Simulation summary

According to r²SCAN, orthorhombic La<sub>2</sub>PdZn<sub>3</sub> in No. 25 has a compression modulus of 64 GPa.